Simulation summary

Crystal & Symmetry & Method & Remark & Result \\
\hline
orthorhombic In2Te & Cmcm & DFT-PBEsol & - & unit cell volume 353.2 Å³; number of atoms in the cell 12 \\
tetragonal CsMn2P2 & I4/mmm & DFT-PBE & - & unit cell volume 215.6 Å³; number of formula units Z 2 \\
CaPbHfTiO6 & Pm & LAK & doubtful: the cells may differ in a second way, such as a distortion that only some of them made, so their differences needn't come from the stated change & unit cell volume (10 atoms) 136.9 Å³ \\
cubic NiS2 & - & DFT-r2SCAN & - & unit cell volume 184.7 Å³; number of atoms in the cell 12 \\
monoclinic ordered TiSi0.5Ge0.5 & C2/m & DFT-r2SCAN & - & unit cell volume 121.7 Å³; number of atoms in the cell 8; volume per atom 15.22 Å³ \\
LaY3Al4O12 & Im-3m & r2SCAN+D3(BJ)-ATM & - & unit cell volume (Z = 2) 405.5 Å³ \\
orthorhombic ZrIr2Si & Cmcm & PET-MAD-S 1.6 (machine-learned potential) & - & unit cell volume 247.6 Å³; number of formula units Z 4 \\
Nb2CSTe & P3m1 & SevenNet-l3i5+D3(BJ) (machine-learned potential) & - & unit cell volume (Z = 1) 86.81 Å³ \\
rhombohedral Nb2CrMo3 & R-3m & SevenNet-0 (machine-learned potential) & - & unit cell volume (hexagonal axes) 294.6 Å³; number of formula units Z 3; volume per atom 16.37 Å³ \\
BeZnTe2 & I-42d & DFT-r2SCAN & - & unit cell volume (16 atoms) 407.4 Å³ \\
monoclinic ordered ZrIrSi0.25Ge0.75 & Pm & r2SCAN+rVV10 & - & unit cell volume 197.6 Å³; number of atoms in the cell 12 \\
YZr2N3 & P-3m1 & DFT-r2SCAN & - & unit cell volume 76.62 Å³; number of atoms in the cell 6 \\